At the HSE06 level, TaSc3O7 (C222_1, No. 20) (remark: doubtful) shows a hole eff. mass (directional harmonic avg.) of 1.848 mₑ.

According to rev-vdW-DF2, SiSSe (P2_1/c, No. 14) (-1% uniaxial strain along [001]) (remark: doubtful) has a hole eff. mass (directional harmonic avg.) of 1.731 mₑ.